Sr₇Ag₂Al₆F₃₄ in C2/m was studied in r²SCAN, where its per-atom electron population of the occupied Ag(4d) states equals 9.9, its mean energy of the filled silver 4d states measured from the valence band edge equals -0.99 eV, its per-atom electron population of the occupied Al(3p) states equals 0.5, its mean energy of the filled aluminum 3p states measured from the valence band edge equals -6.01 eV, its per-atom electron population of the occupied F(2p) states equals 5.7 and its mean energy of the filled fluorine 2p states measured from the valence band edge equals -4.58 eV.
Within HSE06, barium chromate(V) (Ba₃Cr₂O₈) in Cc is found to have a calculated E_gap of 2.30 eV.
MnPS₄ in C2/m (T = 300 K) was studied in r²SCAN+rVV10 (remark: metallic, and in good metals electrons carry most of the heat; the lattice part leaves out scattering by electrons, so may be too high), where its lattice thermal conductivity equals 21 W/(m K), its lattice thermal conductivity κ_pure of isotopically pure material equals 21 W/(m K), its phonon thermal conductivity κ_ph in grains of size 100 nm equals 13 W/(m K), its phonon thermal diffusivity D_ph equals 10 mm²/s, its isochoric volumetric heat capacity equals 2.00 MJ/(m³ K) and its heat-capacity-weighted anharmonic linewidth (% of frequency) equals 1.2.
LuSc₃N₄ in P4/mmm was studied in LDA, where its mean atomic volume equals 11.3 Å3/atom.